Calculated properties

tetragonal YCuGa6 (P4/mmm); r2SCAN; energy above hull: 23 meV/atom; cohesive energy: 3.45 eV/atom; states at Fermi level: 0.17 per eV per atom; unenhanced Sommerfeld coefficient: 3.12 mJ/(mol K²); density: 6.64 g/cm³
orthorhombic HfPtCu (Cmcm); r2SCAN; energy above hull: 0.0 meV/atom; cohesive energy: 6.14 eV/atom; states at Fermi level: 0.36 per eV per atom; unenhanced Sommerfeld coefficient: 2.52 mJ/(mol K²); density: 14.73 g/cm³; formation energy with spin-orbit coupling: -0.826 eV/atom